Calculated properties

## cubic SrLuPt₂ (space group Pm3̄m, cubic)
DFT (r2SCAN) results
unit cell volume (Z = 4): 353.8 Å³